murchisite (Cr5S6) by r2SCAN meta-GGA => volume of the unit cell 365.6 Å³, number of atoms in the cell 22
HgPbF6 [#148] by PBE0 (remark: doubtful: it relaxed to a cell whose proportions differ from the given one's by over 8%) => volume of the unit cell (hexagonal axes, 24 atoms) 434.9 Å³
H2As2ZrO6 [P-3] by rVV10 => volume of the unit cell 144.6 Å³, number of formula units Z 1, volume per atom 13.14 Å³
vanadium(III) nitride (VN) [#189] by GGA-PBE => volume of the unit cell (6 atoms) 56.08 Å³, volume per atom 9.347 Å³
NiMnF4 [P2/c] by r2SCAN+U => volume of the unit cell (12 atoms) 142.9 Å³, volume per atom 11.91 Å³
KAgTe [P4/nmm] by PET-MAD-S 1.6+D3(BJ) (machine-learned potential) => volume of the unit cell (Z = 2) 175.9 Å³
Cs2AgTcBr6 [#225] by r2SCAN meta-GGA => volume of the unit cell (40 atoms) 1305 Å³
LuGa2AlS6 [#146] by GGA-PBE => volume of the unit cell (hexagonal axes) 594.6 Å³, number of atoms in the cell 30, volume per atom 19.82 Å³
Ag2ZnAlTe4 [#40] by r2SCAN meta-GGA => volume of the unit cell (32 atoms) 970.7 Å³
wurtzite zinc telluride by HSE06 hybrid DFT => volume of the unit cell 116.3 Å³, number of formula units Z 2
NaHoIn6 [#123] by r2SCAN meta-GGA => volume of the unit cell 396.6 Å³, number of atoms in the cell 16
Rb2Na2SeTe [P4mm] by LAK => volume of the unit cell 205.3 Å³, number of formula units Z 1
Ta2VCo3 [#194] by GAM => volume of the unit cell 158.0 Å³, number of formula units Z 2
manganese monoselenide (MnSe) [#155] by GGA-PBE => volume of the unit cell (hexagonal axes) 469.2 Å³, number of atoms in the cell 24
Ba2LaReO6 [I4/m] by r2SCAN meta-GGA => volume of the unit cell (Z = 2) 317.0 Å³, volume per atom 15.85 Å³
FePd6Cu2 [Fmmm] by r2SCAN meta-GGA => volume of the unit cell 501.8 Å³, number of atoms in the cell 36, volume per atom 13.94 Å³
Ca2GaSbO6 [#12] by Hartree-Fock+SOC => volume of the unit cell 228.5 Å³, number of atoms in the cell 20
CsDyBeTe3 [#63] by r2SCAN meta-GGA => volume of the unit cell 856.6 Å³, number of formula units Z 4
CsPOS2 [Immm] by r2SCAN+rVV10 => volume of the unit cell (20 atoms) 571.0 Å³
CdHg3Zn2Se6 [#156] by r2SCAN meta-GGA => volume of the unit cell 326.2 Å³, number of atoms in the cell 12
K4BaV6O18 [#161] by r2SCAN meta-GGA => volume of the unit cell (hexagonal axes) 2995 Å³, number of formula units Z 6
NiSnV2O8 [C2/m] by PET-OMat-S (machine-learned potential) => volume of the unit cell (Z = 2) 314.4 Å³, volume per atom 13.10 Å³
Mg2Ru2Ge [P4/mbm] by r2SCAN meta-GGA => volume of the unit cell (10 atoms) 166.3 Å³
MgPb2SSe2 [#164] by r2SCAN meta-GGA => volume of the unit cell (Z = 1) 153.2 Å³